Computed values

r2SCAN+rVV10 gives ordered HgSe0.5S0.5 [P-4m2] a volume of 27.3 Å³/atom.